Simulation summary

AgPtPuO6 (No. 163)
functional: r2SCAN
Pu 5f orbital occupancy per atom: 4.8
centre of gravity of the occupied Pu 5f states with respect to the top of the valence band: -2.83 eV
O 2p orbital occupancy per atom: 4.6
centre of gravity of the occupied O 2p states with respect to the top of the valence band: -4.13 eV

Y3MgCu2AgIn2 (No. 38)
functional: r2SCAN
Y 4d orbital occupancy per atom: 2.2
centroid of the occupied Y 4d PDOS (E_F = 0): -1.79 eV
Cu 3d orbital occupancy per atom: 9.7
centroid of the occupied Cu 3d PDOS (E_F = 0): -3.11 eV
Ag 4d orbital occupancy per atom: 9.7
centroid of the occupied Ag 4d PDOS (E_F = 0): -5.54 eV